First-principles data

rev-vdW-DF2 gives 1T-chromium ditelluride (space group P-3m1) a magnetic moment of 2.40 μB per formula unit.
r²SCAN gives orthorhombic NpRhIr$_{2}$B$_{2}$ (space group Cmmm) a magnetic moment of 3.8 μB per formula unit.